First-principles data

Task: estimate the r²SCAN result for Y2ZrAg (space group P4/mmm).
Answer: mean Bader basin volume V_Bader of Y 19.1 Å³, mean Bader basin volume V_Bader of Zr 34.7 Å³ and mean Bader basin volume V_Bader of Ag 29.6 Å³

Task: estimate the r²SCAN result for PbK₂As₂O₇ (space group R32, No. 155).
Answer: m* of holes parallel to the (001) plane 6.4 mₑ and c-axis hole effective mass 0.89 mₑ

Task: estimate the r²SCAN result for FeRh2Pt5 (space group Fmmm).
Answer: density of states at the Fermi energy 0.99 per eV per atom

Task: estimate the r²SCAN result for amorphous HfSiO₄ with a Hf₃Ru overlayer (remark: a learned potential made the glass; this method failed a lab check: effective work function on HfO₂).
Answer: effective workfunction Φ_eff 3.94 eV

Task: estimate the r²SCAN+rVV10 with HSE06 band edges result for Pmn21 Cu2CdSiSe4(110) on P63mc ZnO(10-10).
Answer: VBO (Cu₂CdSiSe₄ − ZnO) 1.45 eV and CBO (Cu₂CdSiSe₄ − ZnO) 0.499 eV

Q: What does r²SCAN give for Mg₂NaF₅ (space group Cmcm, No. 63)?
A: The V/N is 12.7 Å^3/atom.

Task: estimate the r²SCAN result for a (210) slab of AlPt₂ (space group Pnma, No. 62).
Answer: γ_surf 1.67 J m⁻²

Q: What does r²SCAN+U give for LaFe2PaO8 (space group I-4m2)?
A: The magnetic moment per atom is 0.00 μB per atom.

Task: estimate the r²SCAN result for CdCu₂SiSe₄ (space group Pmn2₁, No. 31).
Answer: bulk modulus 66 GPa

Q: What does r²SCAN+rVV10 give for GaYCs₂I₆ (space group Fm3̄m, No. 225)?
A: The energy offset between the first and second valence bands is 0.93 eV.

Task: estimate the r²SCAN result for Sr6Ca7 (space group R-3m).
Answer: modulus of rigidity 8.8 GPa, elastic modulus (E) 22.0 GPa, transverse contraction ratio 0.25, volumetric mass density 2.04 g/cc, modulus of hydrostatic compression 14.8 GPa and universal anisotropy index (5G_V/GR + KV/KR − 6) 1.0

Task: estimate the r²SCAN with HSE06's shift result for non-crystalline Si₀.₆₁Ca₀.₂Al₀.₁Na₀.₀₉O₁.₆₁ (remark: a learned potential made the glass).
Answer: calculated optical gap E_opt from Tauc extrapolation 6.506 eV and n at 633 nm 1.570

Q: What does r²SCAN give for Zn₄Pt₅Mn (space group P4/mmm, No. 123)?
A: The d ln μ/d ln V of the magnetic moment μ is 0.41 and the modulus of hydrostatic compression is 193 GPa.

Task: estimate the r²SCAN result for NbZnSr₂O₆ (space group P2₁/c, No. 14).
Answer: magnetic moment per atom 0.10 μB per atom

Task: estimate the HSE06 + spin-orbit coupling result for BaSi (space group Cmcm, No. 63).
Answer: intrinsic a-axis thermopower at room temperature 4 μV/K, intrinsic a-axis thermopower at 600 K 7 μV/K, intrinsic a-axis thermopower at 900 K 6 μV/K, Seebeck coefficient along b at zero doping and T = 300 K -36 μV/K, Seebeck coefficient along b at zero doping and T = 600 K -72 μV/K and Seebeck coefficient along b at zero doping and T = 900 K -101 μV/K

Q: What does r²SCAN give for ZrRu on BAs(001)?
A: The areal energy density of the interface is 0.92 J m⁻².